Calculated properties

When Pb6S5Se (space group P-3m1) is calculated with DFT (PBEsol), the cell volume is 313.5 Å³ and the number of atoms in the cell is 12.

When SrCa2LaRu (space group P4/mmm) is calculated with vdW-DF, the unit-cell volume (5 atoms) is 184.4 Å³.